Formula  Space group  Method  Magnetic moment [μB/formula unit]
Ca2AlGe2  P4/mbm  r²SCAN  0.00
CsTlBr3  Fm-3m  r2SCAN+rVV10  0.00
Ti7Nb8C16Bi  P-1  r²SCAN  0.00
ThRh6SbAs3  P-6m2  r²SCAN  0.00